Calculated properties

PET-MAD, harmonic, on a structure that the potential relaxed and DFT didn't gives CoMgSb₆ [#2] an upper-to-lower edge frequency ratio of the lowest phonon band gap (machine-learning potential, 1 if no gap) of 1.05, a zero-point energy from a machine-learned potential of 25.3 meV/atom and a vibrational entropy at 298 K from a machine-learning potential of 318.4 J/(mol K).

a learned potential, harmonic, on a structure that the potential relaxed and DFT didn't predicts that Mo₃FeCa₂O₁₂ [#88] (element: Fe) has an upper-to-lower edge frequency ratio of the lowest phonon band gap (machine-learning potential, 1 if no gap) of 1.6, a zero-point energy from a machine-learned potential of 69.5 meV/atom, a vibrational entropy at 298 K from a machine-learning potential of 376 J/(mol K) and an average vibrational frequency of Fe from a machine-learning potential of 120 cm⁻¹.

PET-MAD, harmonic, on a structure that the potential relaxed and DFT didn't predicts that ZrOSe [#166] has an upper-to-lower edge frequency ratio of the lowest phonon band gap (machine-learning potential, 1 if no gap) of 1, a zero-point energy from a machine-learned potential of 46.5 meV/atom and a vibrational entropy at 298 K from a machine-learning potential of 78.0 J/(mol K).

a learned potential, harmonic, on a structure that the potential relaxed and DFT didn't predicts that HgY₃Se₂ [#71] has an upper-to-lower edge frequency ratio of the lowest phonon band gap (machine-learning potential, 1 if no gap) of 1, a zero-point energy from a machine-learned potential of 25.0 meV/atom and a vibrational entropy at 298 K from a machine-learning potential of 229.8 J/(mol K).

PET-MAD, harmonic, on a structure that the potential relaxed and DFT didn't predicts that AlTi3N5 [C2/m] has an upper-to-lower edge frequency ratio of the lowest phonon band gap (machine-learning potential, 1 if no gap) of 1.02, a zero-point energy from a machine-learned potential of 80.1 meV/atom and a vibrational entropy at 298 K from a machine-learning potential of 128.7 J/(mol K).

PET-MAD, harmonic, on a structure that the potential relaxed and DFT didn't gives Ba₃O₄ [#12] an upper-to-lower edge frequency ratio of the lowest phonon band gap (machine-learning potential, 1 if no gap) of 2.42, a zero-point energy from a machine-learned potential of 38.7 meV/atom and a vibrational entropy at 298 K from a machine-learning potential of 233.8 J/(mol K).

PET-MAD, harmonic, on a structure that the potential relaxed and DFT didn't predicts that NbAlPtO₆ [#60] has an upper-to-lower edge frequency ratio of the lowest phonon band gap (machine-learning potential, 1 if no gap) of 1, a zero-point energy from a machine-learned potential of 78.3 meV/atom and a vibrational entropy at 298 K from a machine-learning potential of 134.1 J/(mol K).

a learned potential, harmonic, on a structure that the potential relaxed and DFT didn't predicts that VMnO₄ [#12] has an upper-to-lower edge frequency ratio of the lowest phonon band gap (machine-learning potential, 1 if no gap) of 1.11, a zero-point energy from a machine-learned potential of 75.6 meV/atom and a vibrational entropy at 298 K from a machine-learning potential of 104.4 J/(mol K).

PET-MAD, harmonic, on a structure that the potential relaxed and DFT didn't gives Al4Ge3 [P-4m2] an upper-to-lower edge frequency ratio of the lowest phonon band gap (machine-learning potential, 1 if no gap) of 1, a zero-point energy from a machine-learned potential of 37.1 meV/atom and a vibrational entropy at 298 K from a machine-learning potential of 207.9 J/(mol K).

a learned potential, harmonic, on a structure that the potential relaxed and DFT didn't predicts that Ti₂GdLiO₆ [#36] has an upper-to-lower edge frequency ratio of the lowest phonon band gap (machine-learning potential, 1 if no gap) of 1, a zero-point energy from a machine-learned potential of 68.4 meV/atom and a vibrational entropy at 298 K from a machine-learning potential of 184 J/(mol K).

a learned potential, harmonic, on a structure that the potential relaxed and DFT didn't predicts that AlBi₃O₆ [#4] has an upper-to-lower edge frequency ratio of the lowest phonon band gap (machine-learning potential, 1 if no gap) of 1.07, a zero-point energy from a machine-learned potential of 56.2 meV/atom and a vibrational entropy at 298 K from a machine-learning potential of 260 J/(mol K).

a learned potential, harmonic, on a structure that the potential relaxed and DFT didn't gives SnGe₂N₄ [#166] an upper-to-lower edge frequency ratio of the lowest phonon band gap (machine-learning potential, 1 if no gap) of 1.13, a zero-point energy from a machine-learned potential of 83.8 meV/atom and a vibrational entropy at 298 K from a machine-learning potential of 103.6 J/(mol K).

PET-MAD, harmonic, on a structure that the potential relaxed and DFT didn't gives TiGa₂BaO₆ [#160] an upper-to-lower edge frequency ratio of the lowest phonon band gap (machine-learning potential, 1 if no gap) of 1, a zero-point energy from a machine-learned potential of 64.7 meV/atom and a vibrational entropy at 298 K from a machine-learning potential of 195 J/(mol K).

a learned potential, harmonic, on a structure that the potential relaxed and DFT didn't gives ScAuBa₂O₄ [#123] an upper-to-lower edge frequency ratio of the lowest phonon band gap (machine-learning potential, 1 if no gap) of 1.15, a zero-point energy from a machine-learned potential of 48.9 meV/atom and a vibrational entropy at 298 K from a machine-learning potential of 227.2 J/(mol K).

a learned potential, harmonic, on a structure that the potential relaxed and DFT didn't gives CuK₁₇C₁₈O₁₈N₁₈ [#5] an upper-to-lower edge frequency ratio of the lowest phonon band gap (machine-learning potential, 1 if no gap) of 1.55, a zero-point energy from a machine-learned potential of 107.9 meV/atom and a vibrational entropy at 298 K from a machine-learning potential of 1368 J/(mol K).

a learned potential, harmonic, on a structure that the potential relaxed and DFT didn't predicts that Be₂SiON₂ [#36] has an upper-to-lower edge frequency ratio of the lowest phonon band gap (machine-learning potential, 1 if no gap) of 1, a zero-point energy from a machine-learned potential of 117.7 meV/atom and a vibrational entropy at 298 K from a machine-learning potential of 42.0 J/(mol K).

PET-MAD, harmonic, on a structure that the potential relaxed and DFT didn't predicts that Cu₃BaSbO₅ [#17] has an upper-to-lower edge frequency ratio of the lowest phonon band gap (machine-learning potential, 1 if no gap) of 1.09, a zero-point energy from a machine-learned potential of 55.3 meV/atom and a vibrational entropy at 298 K from a machine-learning potential of 267 J/(mol K).

a learned potential, harmonic, on a structure that the potential relaxed and DFT didn't gives NbNiLaPbO₆ [#2] an upper-to-lower edge frequency ratio of the lowest phonon band gap (machine-learning potential, 1 if no gap) of 1.06, a zero-point energy from a machine-learned potential of 56.1 meV/atom and a vibrational entropy at 298 K from a machine-learning potential of 245 J/(mol K).

a learned potential, harmonic, on a structure that the potential relaxed and DFT didn't predicts that WO₃ [#114] has an upper-to-lower edge frequency ratio of the lowest phonon band gap (machine-learning potential, 1 if no gap) of 1.48, a zero-point energy from a machine-learned potential of 76.7 meV/atom and a vibrational entropy at 298 K from a machine-learning potential of 74.4 J/(mol K). Experimentally, WO3 (P21/c) has a standard entropy of 75.898 J/(mol K) (298 K).

PET-MAD, harmonic, on a structure that the potential relaxed and DFT didn't predicts that MoTa₂C₂ [#129] has an upper-to-lower edge frequency ratio of the lowest phonon band gap (machine-learning potential, 1 if no gap) of 2.03, a zero-point energy from a machine-learned potential of 58.5 meV/atom and a vibrational entropy at 298 K from a machine-learning potential of 125.5 J/(mol K).

PET-OMat, harmonic, on a structure that the potential relaxed and DFT didn't gives InSbO₃ [#76] an upper-to-lower edge frequency ratio of the lowest phonon band gap (machine-learning potential, 1 if no gap) of 1.05, a zero-point energy from a machine-learned potential of 53.4 meV/atom and a vibrational entropy at 298 K from a machine-learning potential of 124.5 J/(mol K).

a learned potential, harmonic, on a structure that the potential relaxed and DFT didn't predicts that SrGeO3 [P-1] has an upper-to-lower edge frequency ratio of the lowest phonon band gap (machine-learning potential, 1 if no gap) of 1.04, a zero-point energy from a machine-learned potential of 67.0 meV/atom and a vibrational entropy at 298 K from a machine-learning potential of 109.5 J/(mol K).

a learned potential, harmonic, on a structure that the potential relaxed and DFT didn't gives Pb₃NbZr₈C₆ [#193] (element: Pb) an upper-to-lower edge frequency ratio of the lowest phonon band gap (machine-learning potential, 1 if no gap) of 1.72, a zero-point energy from a machine-learned potential of 56.7 meV/atom, a vibrational entropy at 298 K from a machine-learning potential of 430 J/(mol K), an average vibrational frequency of Pb from a machine-learning potential of 87 cm⁻¹ and an rms displacement of Pb along one axis at 298 K from a machine-learned potential of 0.079 Å.

PET-OMat, harmonic, on a structure that the potential relaxed and DFT didn't predicts that YNi2F7 [P21] has an upper-to-lower edge frequency ratio of the lowest phonon band gap (machine-learning potential, 1 if no gap) of 1, a zero-point energy from a machine-learned potential of 49.9 meV/atom and a vibrational entropy at 298 K from a machine-learning potential of 233 J/(mol K).

a learned potential, harmonic, on a structure that the potential relaxed and DFT didn't predicts that Y₂N [#166] has an upper-to-lower edge frequency ratio of the lowest phonon band gap (machine-learning potential, 1 if no gap) of 1.417, a zero-point energy from a machine-learned potential of 43.1 meV/atom and a vibrational entropy at 298 K from a machine-learning potential of 80.4 J/(mol K).

PET-MAD, harmonic, on a structure that the potential relaxed and DFT didn't predicts that Zn₃CaS₄ [#31] has an upper-to-lower edge frequency ratio of the lowest phonon band gap (machine-learning potential, 1 if no gap) of 1, a zero-point energy from a machine-learned potential of 38.2 meV/atom and a vibrational entropy at 298 K from a machine-learning potential of 236.0 J/(mol K).

a learned potential, harmonic, on a structure that the potential relaxed and DFT didn't gives Al₇GaLa₇PbO₂₄ [#1] (element: Pb) an upper-to-lower edge frequency ratio of the lowest phonon band gap (machine-learning potential, 1 if no gap) of 1.01, a zero-point energy from a machine-learned potential of 69.6 meV/atom, a vibrational entropy at 298 K from a machine-learning potential of 720 J/(mol K), an average vibrational frequency of Pb from a machine-learning potential of 91 cm⁻¹ and an rms displacement of Pb along one axis at 298 K from a machine-learned potential of 0.084 Å.

PET-MAD, harmonic, on a structure that the potential relaxed and DFT didn't predicts that SnIn₂O₅ [#2] has an upper-to-lower edge frequency ratio of the lowest phonon band gap (machine-learning potential, 1 if no gap) of 1.02, a zero-point energy from a machine-learned potential of 63.5 meV/atom and a vibrational entropy at 298 K from a machine-learning potential of 166.4 J/(mol K).

PET-OMat, harmonic, on a structure that the potential relaxed and DFT didn't predicts that AgPt₃O [#6] has an upper-to-lower edge frequency ratio of the lowest phonon band gap (machine-learning potential, 1 if no gap) of 1.27, a zero-point energy from a machine-learned potential of 35.4 meV/atom and a vibrational entropy at 298 K from a machine-learning potential of 179.5 J/(mol K).

a learned potential, harmonic, on a structure that the potential relaxed and DFT didn't predicts that ScGa3O6 [Pna21] has an upper-to-lower edge frequency ratio of the lowest phonon band gap (machine-learning potential, 1 if no gap) of 1, a zero-point energy from a machine-learned potential of 73.5 meV/atom and a vibrational entropy at 298 K from a machine-learning potential of 167 J/(mol K).

a learned potential, harmonic, on a structure that the potential relaxed and DFT didn't predicts that NiNb2O6 [Pbcn] has an upper-to-lower edge frequency ratio of the lowest phonon band gap (machine-learning potential, 1 if no gap) of 1, a zero-point energy from a machine-learned potential of 72.1 meV/atom and a vibrational entropy at 298 K from a machine-learning potential of 154.8 J/(mol K).

PET-MAD, harmonic, on a structure that the potential relaxed and DFT didn't gives Sn₂ZnSb₂ [#5] an upper-to-lower edge frequency ratio of the lowest phonon band gap (machine-learning potential, 1 if no gap) of 1, a zero-point energy from a machine-learned potential of 23.5 meV/atom and a vibrational entropy at 298 K from a machine-learning potential of 206.5 J/(mol K).